- tetragonal Lu4SbSe3 (No. 139): hybrid DFT (HSE06) unit cell volume 380.7 Å³, number of atoms in the cell 16
- tetragonal ordered In0.25Ga0.75As (No. 121): DFT (r2SCAN) unit cell volume (16 atoms) 385.3 Å³, volume per atom 24.08 Å³
- cubic Rb2KAlF6 (No. 225): SevenNet-l3i5+D3(BJ) (machine-learned potential) unit cell volume 663.7 Å³, number of formula units Z 4, volume per atom 16.59 Å³
- tetragonal Sc6GaN7 (No. 139): DFT-PBEsol unit cell volume 306.3 Å³, number of atoms in the cell 28
- tetragonal TiAgGa2 (No. 119): DFT-PBEsol unit cell volume 127.2 Å³, number of atoms in the cell 8, volume per atom 15.90 Å³
- cubic RbY3F10 (No. 225): r²SCAN+rVV10 unit cell volume 1537 Å³, number of formula units Z 8
- orthorhombic ZrGe (No. 62): hybrid DFT (HSE06) unit cell volume (8 atoms) 148.9 Å³, volume per atom 18.61 Å³
- trigonal V6N2O (No. 162): DFT (r2SCAN) unit cell volume 94.03 Å³, number of atoms in the cell 9, volume per atom 10.45 Å³
- tetragonal Ta4AlSi (No. 97): DFT (r2SCAN) unit cell volume (Z = 2) 198.1 Å³
- tetragonal Ag2HgSiTe4 (No. 121): r²SCANh unit cell volume (16 atoms) 502.9 Å³, volume per atom 31.43 Å³
- tetragonal Pb3Sc2O6 (No. 139): DFT-PBEsol unit cell volume (Z = 2) 333.5 Å³, volume per atom 15.16 Å³
- Cs2RbTl3I6 (C2/m): PET-OMat-S (machine-learned potential) unit cell volume 1232 Å³, number of formula units Z 2
- orthorhombic Sm4GaSbS9 (No. 41): B3LYP unit cell volume (Z = 8) 2923 Å³
- MgPbO2 (P4mm): DFT (LDA) unit cell volume (4 atoms) 67.15 Å³, volume per atom 16.79 Å³
- rhombohedral Ga2Te3 (No. 166): DFT (LDA) unit cell volume (hexagonal axes, 15 atoms) 382.1 Å³
- Li2PbO2 (C2/c): WC unit cell volume (20 atoms) 292.5 Å³, volume per atom 14.63 Å³
- B2 PdCu (Pm-3m): DFT (r2SCAN) unit cell volume (2 atoms) 26.46 Å³, volume per atom 13.23 Å³
- orthorhombic SrMn2SiGe (No. 63): DFT (r2SCAN) unit cell volume 404.3 Å³, number of atoms in the cell 20
- orthorhombic K2PtTe2 (No. 71): hybrid DFT (HSE06) unit cell volume 329.9 Å³, number of atoms in the cell 10
- rhombohedral GaAlO3 (No. 160): MACE-MPA-0 (machine-learned potential) unit cell volume (hexagonal axes) 147.2 Å³, number of atoms in the cell 15
- hexagonal Zr5Pb3Sn (No. 193): DFT (r2SCAN) unit cell volume 415.3 Å³, number of atoms in the cell 18
- BaSnZr2O6 (Imm2): SevenNet-l3i5+D3(BJ) (machine-learned potential) unit cell volume (Z = 2) 300.7 Å³
- Eu3SBr4 (Amm2): r²SCAN+rVV10 unit cell volume 485.0 Å³, number of atoms in the cell 16
- K3SrMn2Cl9 (P-3m1): r²SCAN+U+rVV10 unit cell volume 423.2 Å³, number of atoms in the cell 15